Computed values

Q: What does HSE06 give for O2 Zn1 in Pa-3?
A: The cell volume is 117.4 Å³ and the number of formula units Z is 4.

Q: What does r²SCAN give for O6 Pb1 Rb2 U1 in Fm-3m?
A: The cell volume is 626.8 Å³ and the number of atoms in the cell is 40.

Task: estimate the PBEsol result for Mg2TiCu in I4/mmm.
Answer: cell volume 275.5 Å³ and number of formula units Z 4

Task: estimate the PBEsol result for La6 O6 P1 Sb1 in Cm.
Answer: cell volume (28 atoms) 583.2 Å³

Task: estimate the r2SCAN+rVV10 result for Cl4 Cs2 Mn1 in I4/mmm (remark: not the ground state).
Answer: cell volume 434.7 Å³ and number of atoms in the cell 14

Q: What does LDA give for Ge3 O8 Sn1 in Immm?
A: The cell volume is 242.5 Å³, the number of atoms in the cell is 24 and the volume per atom is 10.10 Å³.

Q: What does SevenNet-l3i5 (machine-learned potential) give for C1 Si1 Y3 in Pm-3m?
A: The cell volume is 114.2 Å³ and the number of formula units Z is 1.

Q: What does HSE06 give for NaInS2 in R-3m?
A: The cell volume (hexagonal axes, Z = 3) is 251.5 Å³ and the volume per atom is 20.96 Å³.

Task: estimate the PET-MAD-S 1.6 (machine-learned potential) result for In1 Li3 Nb4 Ru8 in Pm-3m.
Answer: cell volume 234.1 Å³ and number of atoms in the cell 16

Q: What does AM05 give for Be1 Cd3 Se2 Te2 in Pmm2?
A: The cell volume is 225.5 Å³ and the number of atoms in the cell is 8.

Q: What does PET-OMat-S (machine-learned potential) give for C4 Ta5 Ti3 in P3m1?
A: The cell volume is 162.1 Å³ and the number of formula units Z is 1.

Q: What does r2SCANh give for Ca2 Na1 O10 Ta3 in I-4m2?
A: The cell volume (32 atoms) is 442.6 Å³.

Q: What does PBE0 give for F6 I1 K1 in F-43m?
A: The cell volume is 702.4 Å³ and the number of atoms in the cell is 32.

Q: What does rVV10 give for Pt3 S1 Se4 Te1 in Cm?
A: The cell volume (18 atoms) is 399.0 Å³ and the volume per atom is 22.17 Å³.

Q: What does PBEsol give for Cl6 Hf1 Rb2 in R-3?
A: The cell volume (hexagonal axes, Z = 3) is 772.5 Å³.

Q: What does revPBE give for epsilon-Ti2N?
A: The cell volume (6 atoms) is 75.94 Å³.